We ran DFT-r2SCAN on cubic Li-Pu-Ir compound LiPu₄Ir₃ in Im3̄m and found that its bulk modulus is 109 GPa.
We ran DFT-HSE06 on rhombohedral zirconium platinum silicide (ZrPtSi₂) in R3̄m and found that its bulk modulus is 164 GPa.
We ran DFT-PBEsol on rhombohedral ordered Cd₀.₂₅Zn₀.₇₅O in R3m and found that its bulk modulus is 130 GPa.
We ran DFT-r2SCAN on hexagonal strontium palladium aluminum silicide (Sr₃PdAl₃Si₂) in P6̄2m and found that its bulk modulus is 61 GPa.
When Ca3Pd4Si4N3 in I4/mmm is calculated with DFT-r2SCAN, the bulk modulus is 124 GPa.
When triclinic C₇H₈O₉PbS in P1̄ is calculated with r2SCAN+rVV10, the bulk modulus is 28 GPa.
We ran DFT-r2SCAN on tetragonal calcium lanthanum palladium germanide (CaLa₂Pd₄Ge₃) in P4̄m2 and found that its bulk modulus is 91 GPa.
When VW2Se2S2 in P-1 is calculated with r2SCAN+rVV10, the bulk modulus is 110 GPa.
When rhombohedral Ge₃Ir₂Te₃ in R3̄ is calculated with DFT-r2SCAN, the bulk modulus is 105 GPa.
We ran PET-OMAD-S (machine-learned potential) on trigonal MgZn₂SeTe₂ in P3m1 and found that its bulk modulus is 46 GPa.
We ran r2SCAN+rVV10 on orthorhombic dicalcium silicide and found that its bulk modulus is 40 GPa.
We ran DFT-r2SCAN on orthorhombic Sr-La-Mg compound Sr₅LaMg₆ in Immm and found that its bulk modulus is 22 GPa.
When Cd2HgZnTe4 in Pm is calculated with BEEF-vdW, the bulk modulus is 33 GPa.
We ran r2SCAN+U on triclinic BaMnP₂O₇ in P1̄ and found that its bulk modulus is 60 GPa.
We ran DFT-r2SCAN on monoclinic lanthanum iridium fluoride (LaIrF₇) in P2₁/c and found that its bulk modulus is 38 GPa.
We ran DFT-r2SCAN on SrCaO2 in P4/mmm and found that its bulk modulus is 103 GPa.
When monoclinic InSb₃Se₃Te₃ in Pm is calculated with rVV10, the bulk modulus is 35 GPa.
When C5H8N2 in P21/c is calculated with r2SCAN+rVV10, the bulk modulus is 12 GPa.
We ran DFT-PBEsol on orthorhombic strontium zinc oxide (Sr₂ZnO₃) in Immm and found that its bulk modulus is 102 GPa.
We ran DFT-r2SCAN on tetragonal Ti-Ta compound Ti₂Ta₅ in I4/mmm and found that its bulk modulus is 162 GPa.
We ran DFT-r2SCAN on YCrGe3 in P63/mmc and found that its bulk modulus is 86 GPa.
We ran DFT-r2SCAN on tetragonal lanthanum ruthenium silicide (LaRuSi₃) in I4mm and found that its bulk modulus is 120 GPa.
When monoclinic gold gallium bismuth phosphide (AuGa₁₅Bi₈P₈) in C2 is calculated with r2SCAN+rVV10, the bulk modulus is 63 GPa.
We ran DFT-r2SCAN on ScNiIrZn in Pmmm and found that its bulk modulus is 168 GPa.